Computed values

HSE gives orthorhombic ordered Hg0.5Zn0.5S (No. 33) (+1% biaxial strain in the (001) plane) a lowest optical phonon at the zone centre (negative if imaginary) of 33.17 cm⁻¹.
r2SCAN+rVV10 predicts that Cs2SrZn2S4 (C2/m) has an energy above hull of 16 meV/atom, a cohesive energy of 3.62 eV/atom and a density of 4.12 g/cm³.
r2SCAN+U+rVV10 gives monoclinic AmFeI6 (No. 12) a sizes of spin moments (with spin-orbit coupling, Fe) of 3.66 μB, a sizes of spin moments (with spin-orbit coupling, Am) of 5.62 μB, a sizes of spin moments (with spin-orbit coupling, I) of 0.13 μB and a net spin moment (with spin-orbit coupling) of 1.09 μB per formula unit.
r2SCAN + spin-orbit coupling gives tetragonal SnBaRb2O4 (No. 82) a valence spin splitting of 37 meV and a conduction spin splitting of 0.00 meV.
r²SCAN predicts that Ti2ZnN (R-3m) has a permittivity at 633 nm (ε1) of -0.88 and a permittivity at 633 nm (ε2) of 23.
r²SCAN predicts that orthorhombic Pd2LaSi (No. 63) has a resistivity times mean free path along worst axis of 23.9 ×10⁻¹⁶ Ω m².
r²SCAN predicts that monoclinic Nb2BaN4 (No. 9) has a shear modulus of 17.1 GPa, a Young's modulus of 44.3 GPa, a Poisson ratio of 0.29, a density of 4.65 g/cm³, a hydrostatic bulk modulus of 27.4 GPa and a universal anisotropy index of 4.0.
AMSET without the carriers' screening of phonons (r2SCAN's bands fitted to HSE06's, with spin-orbit coupling) predicts that Li5BiS4 (P2/m) (temperature: 900, bands: hse06, carriers: electrons, doping: 19) has a mobility of electrons at 900 K by AMSET of 2 cm²/(V s), a mobility of electrons at 900 K by AMSET along the second-best axis of 1 cm²/(V s), a share of polar phonons in the pure crystal's scattering of electrons at 900 K of 88 %, a rate at which polar phonons scatter electrons in the pure crystal at 900 K of 948.7 per ps, a mobility with 10¹⁹ electrons per cm³ at 900 K by AMSET of 2 cm²/(V s) and a conductivity with 10¹⁹ electrons per cm³ at 900 K by AMSET of 2 S/cm.
r²SCAN gives monoclinic Mg7Ba3Ge4 (No. 12) a nearest neighbours (Mg–Ge) of 2.77 Å and a nearest neighbours (Ba–Ge) of 3.41 Å.
HSE06+BSE predicts that rhombohedral ordered Na0.5Li0.5CoO2 (No. 166) (1 + 1 superlattice) (remark: doubtful: differences from other cells or methods may come from unequal k-meshes, smearings or other settings) has an energy of the lowest bright exciton of 3.722 eV.
r²SCAN gives YZn3 on Ge(110) an interface energy of 0.24 J/m².
r2SCAN+rVV10 gives monoclinic ordered Rb1.5Na0.5PaTe3 (No. 12) a largest spin moment within a sphere of 1.07 μB.